Calculations on ZrMnSi2 (space group Pbam) with DFT (r2SCAN) yield a B$_{0}$ of 137 GPa. With DFT (r2SCAN), we obtain for YbPd$_{2}$Si$_{2}$ (space group I4/mmm) a bulk modulus of 125 GPa. With r2SCAN+rVV10, we obtain for C$_{11}$H$_{6}$N$_{2}$O (space group P2$_{1}$/c) an effective mass of holes in the b direction of 3.3 m_0 and an effective mass of holes at 2° to the a-axis of 25 m_0. With r2SCAN+rVV10, we obtain for Sr$_{3}$In$_{2}$O$_{5}$Br$_{2}$ (space group I4/mmm) a valence-band hole effective mass within the ab plane of 0.53 m_0. With HSE06+D3(BJ), we obtain for ZrSe$_{2}$S$_{6}$ (space group C2/m) a calculated lowest direct bandgap of 1.280 eV and a harmonic mean of the directional hole effective masses of 0.292 m_0. With hybrid DFT (HSE06), we obtain for MgZnSi$_{2}$As$_{4}$ (space group Pc) a wavenumber of the lowest-lying optical phonon at the Brillouin zone centre (negative if imaginary) of 62.17 cm-1. With DFT (r2SCAN), we obtain for CoNiCu (space group P4mm) a calculated bandgap of 0.00 eV. With MACE-MPA-0 (machine-learned potential), we obtain for CaSnSb$_{2}$O$_{8}$ (space group Cmmm) (remark: without LO-TO splitting) a highest phonon wavenumber at q = 0 (without LO–TO splitting) of 728 cm-1. Calculations on TbY$_{2}$Ni$_{6}$B$_{6}$C$_{3}$ (space group I4/mmm) with DFT (r2SCAN) yield a mean atomic volume of 10.8 A^3/atom. With r2SCAN+rVV10, we obtain for cristobalite-like germanium(IV) selenide (space group I$\bar{4}$2d) a S$_{11}$ + S$_{12}$ at 0 K of 83.6 1/TPa, a s$_{13}$(0 K) of -51.0 1/TPa and a s$_{33}$(0 K) of 86.1 1/TPa. With r2SCAN+U, we obtain for CoGa$_{2}$O$_{5}$ (space group P$\bar{1}$) a highest magnetic moment on any atom of 0.58 μ_B and a net magnetization of 0.00 T. With DFT (r2SCAN), we obtain for CuInAl4Se8 (space group C2) a maximum phonon wavenumber of 416 cm-1, a highest LO phonon frequency at Γ of 416 cm-1, a phonon band center of 190 cm-1, a Debye temperature Θ$_{D}$ based on the mean phonon frequency ⟨ω⟩ of 364 K, a maximum phonon gap of 61 cm-1 and a ZPVE of 35.3 meV/atom. With DFT (r2SCAN), we obtain for a (10$\bar{1}$1)-oriented surface of Y$_{7}$Ga$_{16}$Pb (space group P6/mmm) (another cut) a surface energy per unit area of 1.08 J m-2. Calculations on Fe3Ni13 (space group P-6m2) with DFT (r2SCAN) yield a crystallographic density D$_{x}$ of 8.97 g/cm³, an energy above the lowest-energy combination of other phases of 20 meV/atom, a cohesion energy of 4.73 eV per atom and a N(E$_{F}$) of 0.74 per eV per atom. Calculations on a hydrogen interstitial (H$_{i}$) in amorphous Ta$_{0.2857}$O$_{0.7143}$ (mean over sites) with hybrid DFT (HSE06) (remark: this method failed its lab check; a learned potential made the glass; the carrier often lies away from the defect) yield a trap level E$_{t}$ − E$_{v}$ (+1/0) of 4.55 eV, a trap depth E$_{c}$ − E$_{t}$ (+1/0) of 0.33 eV, a trap level E$_{t}$ − E$_{v}$ (0/-1) of 3.76 eV and a trap depth E$_{c}$ − E$_{t}$ (0/-1) of 1.12 eV. Calculations on 3R-molybdenum(IV) selenide with r2SCAN+SOC (remark: The undoped crystal's own electrons and holes change the coefficient by 10 μV/K or more up to 10¹⁸ per cm³ at 900 K, and the second set's often at heavier doping and lower temperature too. Those values hang on the gap, and on giving electrons and holes the same relaxation time. r2SCAN usually makes a gap too narrow. HSE06 gives these bands a gap of 1.37 eV) yield an undoped electrical conductivity over relaxation time along the a axis at 600 K of 0.00055 ×10¹⁸ per Ω m s, an undoped electrical conductivity over relaxation time along the a axis at 900 K of 0.027 ×10¹⁸ per Ω m s, an intrinsic electrical conductivity in the c direction divided by the relaxation time at 600 K of 0.00050 ×10¹⁸ per Ω m s and an intrinsic electrical conductivity in the c direction divided by the relaxation time at 900 K of 0.023 ×10¹⁸ per Ω m s. With r2SCAN+rVV10, we obtain for Mg$_{3}$HgPo$_{4}$ (space group I$\bar{4}$2m) (temperature: 300) a largest eigenvalue of κ$_{lat}$ (r2SCAN, phonon BTE, T = 300 K) of 0.75 W m-1 K-1, a mean κ$_{lat}$ at room temperature with no phonon–isotope scattering (r2SCAN phonon BTE) of 0.72 W m-1 K-1, a Γ$_{4ph}$/Γ$_{total}$ of heat-carrying phonons (r2SCAN+vdW, 300 K) of 35 %, a κ-weighted median phonon MFP (r2SCAN, BTE, 300 K) of 11.0 nm, a κ$_{L}$ along a at room temperature (BTE, r2SCAN) of 0.75 W m-1 K-1 and a phonon thermal conductivity along b at room temperature from r²SCAN Boltzmann transport calculations of 0.75 W m-1 K-1. Calculations on W$_{3}$Ni (space group P2$_{1}$/m) with DFT (r2SCAN) yield a mean atomic volume of 14.5 A^3/atom. With hybrid DFT (HSE06), we obtain for CuGa$_{5}$Te$_{8}$ (space group C2) a calculated bandgap of 0.83 eV. With DFT (r2SCAN), we obtain for Ba$_{2}$Sr$_{4}$Ca$_{3}$ (space group Fmmm) an energy above the convex hull of 29 meV/atom, a cohesion energy of 1.93 eV per atom and a crystallographic density D$_{x}$ of 2.46 g/cm³. With G0W0@r2SCAN (with r2SCAN's spin-orbit coupling added), we obtain for Ca2Ta2O7 (space group Fd-3m) a calculated G0W0+SOC direct band gap of 4.63 eV and a calculated energy of the minimum direct gap above E$_{g}$ in G₀W₀ with SO coupling of 0.00 eV. With Boltzmann equation in the hybrid HSE06, we obtain for HfAl$_{4}$C$_{4}$ (space group R$\bar{3}$m) (temperature: 300) a mean phonon thermal conductivity at room temperature from Boltzmann transport with the HSE06 hybrid functional of 21.04 W m-1 K-1, a lattice thermal conductivity along the least conductive direction at room temperature (BTE, HSE06) of 9.74 W m-1 K-1, a κ$_{L}$ anisotropy (max/min) at room temperature from the HSE06 phonon BTE of 2.74, a phonon ⟨Γ/ω⟩ at room temperature (HSE06, BTE) of 1.01 % and a wave-like tunneling fraction of κ$_{L}$ at room temperature from the Boltzmann transport equation with HSE06 of 1.42 %. Calculations on Ti$_{2}$InN (space group R3m) with MVS yield an electronic density of states near the Fermi level (within about 0.2 eV) of 0.542 states/eV per atom and a mean carrier speed at the Fermi energy of 2.925 10⁵ m/s. Calculations on H$_{2}$SeO$_{3}$ (space group P2$_{1}$2$_{1}$2$_{1}$) with r2SCAN+rVV10 shifted to the HSE06 gap yield an E$_{onset}$ (direct absorption, α = 1/μm) of 6.21 eV, a calculated excess of the optical onset over the energy gap of 0.19 eV, an E$_{onset}$ (direct absorption, α = 10/μm) of 6.66 eV, an α at 589 nm (direct transitions only) of 0.00 per μm and a photovoltaic efficiency limit of a 0.5 μm film from direct optical transitions of 0.0 %.